Computed values

Calculations on CaCu₁₂ (space group No. 139) with DFT-r2SCAN yield a 450 nm reflectance of 57 %, a 550 nm reflectance of 61 %, a 633 nm reflectance of 69 % and a 650 nm reflectance of 71 %.

Calculations on InLaPdRh (space group No. 164) with DFT-r2SCAN yield a 450 nm reflectance of 48 %, a 550 nm reflectance of 48 %, a 633 nm reflectance of 53 % and a 650 nm reflectance of 54 %.

With DFT-r2SCAN, we obtain for NSScZr (space group No. 160) a 450 nm reflectance of 39 %, a 550 nm reflectance of 47 %, a 633 nm reflectance of 49 % and a 650 nm reflectance of 49 %.

Calculations on Ga₄Pd₃Sr (space group No. 123) with DFT-r2SCAN yield a 450 nm reflectance of 65 %, a 550 nm reflectance of 74 %, a 633 nm reflectance of 75 % and a 650 nm reflectance of 75 %.